First-principles data

Formula, Space group, Case, Method, Remark, Result
WBaO4, #14, "Y-on-Ba substitution, crystallographic site 4e, x/a = 0.5, y/b = 0.56, z/c = 0.85", r2SCAN with HSE06 band edges, further charges may be stable, (0/+) CTL above the VBM 4.07 eV; (0/+) CTL below the CBM 1.06 eV
LaAs2, #14, "Ge-on-As substitution, crystallographic site 4e, x/a = 0.28, y/b = 0.62, z/c = 0.45", r2SCAN+rVV10 with HSE06 band edges, -, (-/0) CTL above the VBM 0.14 eV; (-/0) CTL below the CBM 0.26 eV
orthorhombic SiSe2, Ibam, Br on Se's site, HSE, -, (0/+) CTL above the VBM 1.60 eV; (0/+) CTL below the CBM 1.10 eV; (-/0) CTL above the VBM 2.04 eV; (-/0) CTL below the CBM 0.66 eV
AlN, -, Zn-on-Al substitution next to a Ge-on-Al substitution, HSE, -, (0/+) CTL above the VBM 0.41 eV; (0/+) CTL below the CBM 5.19 eV; (2-/0) CTL above the VBM 5.19 eV; (2-/0) CTL below the CBM 0.41 eV
BaP10, #36, "Ge-on-P substitution, 4a (0, 0.41, 0.22)", HSE, -, (0/+) CTL above the VBM 0.61 eV; (0/+) CTL below the CBM 1.34 eV; (-/0) CTL above the VBM 0.78 eV; (-/0) CTL below the CBM 1.17 eV
Bi2Se2S, Pnma, "Ni on Bi's site, site 4c at 0.01 0.25 0.17", r2SCAN+rVV10 with HSE06 band edges, further charges may be stable, (-/3+) CTL above the VBM 0.57 eV; (-/3+) CTL below the CBM 0.97 eV; (2-/-) CTL above the VBM 1.08 eV; (2-/-) CTL below the CBM 0.46 eV
SiO2, #122, F-on-O substitution, HSE, further charges may be stable, (-/+) CTL above the VBM 5.22 eV; (-/+) CTL below the CBM 2.49 eV
Al2Ru3Si3, #2, "Si on the Al site, Wyck. 2i, x/a = 0.42, y/b = 0.67, z/c = 0.06", r2SCAN with HSE06 band edges, further charges may be stable, (0/+) CTL above the VBM 0.60 eV; (0/+) CTL below the CBM 0.00 eV
monoclinic AgSbS2, #15, "Ag-site vacancy, crystallographic site 4e, x/a = 0, y/b = 0.49, z/c = 0.25", HSE, -, (-/+) CTL above the VBM 0.23 eV; (-/+) CTL below the CBM 1.89 eV
Sr2ScGaS5, Cmc21, "Pm on Sr's site, site 4a at 0 0.13 0.36", HSE, further charges may be stable; 4f levels left out, (0/+) CTL above the VBM 2.88 eV; (0/+) CTL below the CBM 0.05 eV
BeCd2O3, #36, In-on-Cd substitution, HSE, further charges may be stable, (0/+) CTL above the VBM 2.12 eV; (0/+) CTL below the CBM 0.03 eV
CuKS, #62, Mg-on-Cu substitution, DD-RSH-CAM, -, (0/+) CTL above the VBM 3.05 eV; (0/+) CTL below the CBM 1.61 eV; (-/0) CTL above the VBM 4.35 eV; (-/0) CTL below the CBM 0.31 eV
double perovskite WMgCa2O6, -, Gd-on-Ca substitution, r2SCAN with HSE06 band edges, "further charges may be stable; Its formation energy is below zero at every Fermi level, so either the crystal takes up this defect in bulk, or a competing phase that would limit it isn't listed, or that is only the error of Gd's chemical potential; 4f levels left out", (0/+) CTL above the VBM 3.94 eV; (0/+) CTL below the CBM 0.91 eV
ScY3O6, #206, Ni-on-Sc substitution, HSE, -, (+/3+) CTL above the VBM 0.24 eV; (+/3+) CTL below the CBM 5.13 eV; (0/+) CTL above the VBM 0.91 eV; (0/+) CTL below the CBM 4.45 eV; (-/0) CTL above the VBM 1.21 eV; (-/0) CTL below the CBM 4.16 eV
TiAl2MgO6, #146, "Si-on-Al substitution, 3a (0, 0, 0.21)", HSE, -, (0/+) CTL above the VBM 4.55 eV; (0/+) CTL below the CBM 0.69 eV
UK2O4, #139, "O-site vacancy, crystallographic site 4e, x/a = 0, y/b = 0, z/c = 0.15", DD-RSH-CAM, further charges may be stable, (+/2+) CTL above the VBM 2.24 eV; (+/2+) CTL below the CBM 3.97 eV; (0/+) CTL above the VBM 3.81 eV; (0/+) CTL below the CBM 2.41 eV